- Im-3m Li(100) on Fm-3m TiC(100): r2SCAN+rVV10 work of separation 1.64 J/m², shortest film–substrate distance 2.04 Å, ΔΦ (Li relative to TiC) -1.48 eV
- film of BaAg5(10-10) on bcc W(110), coincidence cell 3: r2SCAN+rVV10 work of separation 2.73 J/m², shortest film–substrate distance 2.77 Å, ΔΦ (BaAg5 relative to W) -0.841 eV